Calculated properties

Crystal; Symmetry; Theory; Result
InAsO4; Cmcm; SevenNet-0 (machine-learned potential); "volume of the conventional unit cell 330.7 Å³; number of atoms in the cell 24; volume per atom 13.78 Å³"
TiN2O6; P1; r2SCAN+U+rVV10; "unit cell volume (45 atoms) 590.9 Å³; volume per atom 13.13 Å³"
stannite ZnCu2GeS4; -; SevenNet-0 (machine-learned potential); "volume of the unit cell 305.0 Å³; number of atoms in the cell 16; volume per atom 19.06 Å³"
Zn3STe2; I4/mmm; LDA; "cell volume 247.8 Å³; number of formula units Z 2"